Ba2ZnAsN (P21/m), electrons | r2SCAN + SOC (remark: The undoped crystal's own electrons and holes change the coefficient by 10 μV/K or more up to 10¹⁹ per cm³ at 900 K, and the second set's often at heavier doping and lower temperature too. Those values hang on the gap, and on giving electrons and holes the same relaxation time. r2SCAN usually makes a gap too narrow. HSE06 gives these bands a gap of 1.31 eV) | Seebeck coefficient at 600 K (doping 1e+18 per cm³) -668 μV/K | Seebeck coefficient at 600 K (doping 1e+19 per cm³) -472 μV/K | Seebeck coefficient at 600 K (doping 1e+20 per cm³) -276 μV/K | Seebeck coefficient at 600 K (doping 1e+21 per cm³) -97 μV/K
ordered CaAuIn<sub>1.5</sub>Ga<sub>0.5</sub> (Cm) | DFT-r2SCAN | field gradient Vzz (Ga) 3.82 ×10²¹ V/m² | field gradient's asymmetry (Ga) 0.05 | quadrupole coupling size (Ga) 15.8 MHz | highest NQR line (Ga) 7.91 MHz
carbon disulfide (Cmce), (001) plane strained biaxially by -2.4% | rVV10 | onset of strong absorption (10 per μm) 2.893 eV | reflectance at 589 nm 21.84 % | refractive index at 589 nm 2.755 | extinction coefficient at 589 nm 0.000 | refractive index at 193 nm 1.746 | extinction coefficient at 193 nm 0.246
parkerite-type Bi<sub>2</sub>Rh<sub>3</sub>Se<sub>2</sub> | DFT-r2SCAN | bulk modulus 54 GPa
rubidium cerium niobium oxide Rb<sub>3</sub>CeNb<sub>2</sub>O<sub>8</sub> (P-3m1) | r2SCAN+U | energy above hull 1 meV/atom | density 4.29 g/cm³
ordered TiCuGe<sub>0.5</sub>Si<sub>0.5</sub>Sb (P-4m2) | PBEsol+DMFT | largest lasting moment of a d shell in the paramagnet 0.057 μB | largest instantaneous moment of a d shell 1.638 μB | mass enhancement of the quasiparticles 1.097
CdBr2 (R-3m) | r2SCAN+rVV10 | electron mass (in the ab plane) 0.28 m_e | electron mass (along c) 0.31 m_e
Re-Ir compound ReIr<sub>5</sub> (Cmmm), (001) plane strained biaxially by +3% | PET-OMAD-S (machine-learned potential) | lowest optical phonon at the zone centre (negative if imaginary) 61.38 cm⁻¹